Simulation summary

At the HSEsol level, Cr2AlC MAX phase (space group P63/mmc) shows a spin moment of Cr of 1.81 μB and a spin moment of C of 0.18 μB.
According to LAK, Ca3Cr2O12Si3 (space group Ia-3d, No. 230) has a spin moment of Cr of 2.47 μB.
At the DFT (LDA) level, trichromium silicide (Cr3Si) (space group Pm-3n, No. 223) shows a spin moment of Cr of 0.00 μB.